First-principles data

Calculations on BaGa3Ir (P-1, No. 2) with r2SCAN yield a calculated band gap with spin-orbit coupling of 0.00 eV.
With r2SCAN, we obtain for IrLaRh (Imma, No. 74) (remark: metallic, and in good metals electrons carry most of the heat) an electronic thermal conductivity by Wiedemann Franz at 300 K of 19 W/(m K), a bulk over shear modulus of 2.96, a longitudinal sound speed of 4.35 km/s, a transverse sound speed of 2.10 km/s, a mean sound speed of 2.36 km/s, a Debye temperature of 264 K and a minimum lattice thermal conductivity of 0.67 W/(m K).
Calculations on a neutral vacant F site in BiFS2Sr (P4/nmm, No. 129) (in the fluorine-rich limit) with r²SCAN+rVV10 yield a unrelaxed formation energy of 5.80 eV.
Calculations on CuInSe3Sr (P21/m, No. 11) with r²SCAN+rVV10 yield an energy above hull of 44 meV/atom, a cohesive energy of 3.91 eV/atom and a density of 5.75 g/cm³.
Calculations on Cu2GaSbSe4 (I-42m, No. 121) with r2SCAN (remark: without LO-TO splitting) yield a highest zone-center phonon of 229 cm-1.
With r2SCAN, we obtain for F5RbS (Pnma, No. 62) a mean Bader charge (Rb) of 0.94 e, a mean Bader charge (S) of 2.38 e and a mean Bader charge (F) of -0.66 e.
With r2SCAN, we obtain for N2STi2(01-12) surface (P-3m1, No. 164) a surface energy of 0.85 J/m2.
With HSE06, we obtain for S2SiSr2Te2(001) surface (P21/m, No. 11) (Sr-terminated, with Te and 2 S beneath, from the bulk band edges) a surface ionization energy of 3.80 eV.
Calculations on ZnSnO2 (C2/m) with HSE06 yield a calculated band gap of 2.40 eV.
Calculations on HfNbP2Si2 (P4mm, No. 99) with r2SCAN yield a band centre from the Fermi level (filled shells, P 3p) of -3.29 eV.
Calculations on the (112) surface of TiRhAs (Pnma) with r2SCAN yield a surface energy of 1.61 J/m2.
With r²SCAN with HSE06 band edges, we obtain for antisite Ca on the Mo sublattice in scheelite-type calcium molybdate (I41/a, No. 88) (growth conditions most conducive to defect formation) a formation energy with Fermi level in mid gap of 5.13 eV.